According to PBE+D3(BJ), HP3-SiS2 has a unit cell volume (Z = 4) of 255.5 Å³ and a volume per atom of 21.29 Å³.
At the r2SCAN level, YScAg2 (P4/mmm) shows a unit-cell volume (Z = 1) of 87.40 Å³.
At the r2SCAN level, W10O29 (P2/m) shows a unit cell volume of 1078 Å³, a number of formula units Z of 2 and a volume per atom of 13.82 Å³.
At the r2SCAN level, ZnHfO3 (R3c) shows a unit-cell volume (hexagonal axes, 30 atoms) of 346.2 Å³ and a volume per atom of 11.54 Å³.